* La4B4Br5 (space group C2/m): r2SCAN+rVV10 energy above the convex hull 0.0 meV atom⁻¹, cohesive energy per atom 5.35 eV per atom, D(EF) 0.05 per eV per atom, γ_band 1.6 mJ/(mol K²), crystallographic density Dx 5.00 g/cc
* Ti6Co7 (space group R-3m): r2SCAN meta-GGA energy above the convex hull 152 meV atom⁻¹, cohesive energy per atom 4.93 eV per atom, D(EF) 0.85 per eV per atom, γ_band 26.0 mJ/(mol K²), crystallographic density Dx 6.83 g/cc
* amorphous Y54Si27Ti12Hf7 oxide: r2SCAN+rVV10 (remark: a learned potential made the glass) S_vib(300 K) 2.23 k_B per atom, zero-point energy 75.5 meV atom⁻¹
* SrPdBi (space group Pnma): r2SCAN+rVV10 energy above the convex hull 0.0 meV atom⁻¹, cohesive energy per atom 3.81 eV per atom, D(EF) 0.56 per eV per atom, γ_band 3.96 mJ/(mol K²), crystallographic density Dx 8.59 g/cc, E_form (SOC) -0.813 eV per atom
* YNbSi (space group P4/nmm): PBEsol+DMFT electronic specific heat coefficient 12.480 mJ/(mol K²)
* CrMoAs2 (space group Pmc21), at 4 GPa: PBEsol+DMFT electronic specific heat coefficient 13.544 mJ/(mol K²)
* EuIn (space group P4/mmm): r2SCAN meta-GGA energy above the convex hull 15 meV atom⁻¹, cohesive energy per atom 2.88 eV per atom, D(EF) 0.90 per eV per atom, γ_band 4.26 mJ/(mol K²), crystallographic density Dx 7.25 g/cc
* Ti3Cu4Al2 (space group P-3m1): r2SCAN meta-GGA energy above the convex hull 27 meV atom⁻¹, cohesive energy per atom 4.38 eV per atom, D(EF) 0.32 per eV per atom, γ_band 6.84 mJ/(mol K²), crystallographic density Dx 5.99 g/cc
* Cu2RhSe2S (space group C2/m): r2SCAN meta-GGA energy above the convex hull 107 meV atom⁻¹, cohesive energy per atom 3.83 eV per atom, D(EF) 0.51 per eV per atom, γ_band 7.20 mJ/(mol K²), crystallographic density Dx 6.35 g/cc
* MoRh (space group P4/mmm): PET-OMAD-S (machine-learned potential) min. optical phonon freq. at Γ (imag. as negative) 156.7 1/cm, directionally averaged linear coefficient of thermal expansion (CTE) at 300 K 10.09 10⁻⁶/K, linear thermal expansion coefficient perpendicular to the c axis at 300 K 9.546 10⁻⁶/K, linear thermal expansion coefficient parallel to the c axis at 300 K 11.17 10⁻⁶/K, Grüneisen parameter at 300 K 2.899, heat capacity at 300 K under constant pressure 48.48 J/(mol K)
* Ca2LuSe3 (space group P-3m1): r2SCAN meta-GGA energy above the convex hull 18 meV atom⁻¹, cohesive energy per atom 4.81 eV per atom, D(EF) 0.22 per eV per atom, γ_band 3.12 mJ/(mol K²), crystallographic density Dx 5.57 g/cc
* ordered Zr0.75Ti0.25As (space group P3m1), at 7.5 GPa: PBEsol+DMFT electronic specific heat coefficient 1.676 mJ/(mol K²)